First-principles data

(011)-oriented Ce₂Cl₃N surface (Ibam, No. 72), top layer Ce, then Cl by r2SCAN+U => calculated Eg,surf 1.69 eV
Ba2ZnSb2 (Ibam), C on Sb's site, in the growth that favours it most by r2SCAN+rVV10 with HSE06 band edges (remark: further charges may be stable) => formation energy at the VBM for charge state +1 3.56 eV, formation energy at the VBM for charge state -1 4.24 eV
Ir₂SiY (I4₁/amd, No. 141) by r2SCAN => ratio of absorption cross-section to particle volume for a small sphere suspended in water at wavelengths of 400 to 700 nm 13 μm²/μm³, ratio of absorption cross-section to particle volume for a small sphere suspended in water at wavelengths of 700 to 1350 nm 3.7 μm²/μm³
Cr₁₀O₁₅Sr (Cmce, No. 64) by r2SCAN => magnetic moment per atom 0.00 μB/atom